We ran DFT-r2SCAN on MgSe2O7 (P-1) and found that its shear modulus is 17.5 GPa, its Young's modulus is 43.6 GPa, its Poisson ratio is 0.25, its density is 3.25 g/cm³, its hydrostatic bulk modulus is 23.7 GPa and its universal anisotropy index is 2.5.

We ran DFT-HSE06 on CsRbBr2F4 (R-3m) and found that its volume is 24 Å³ per atom.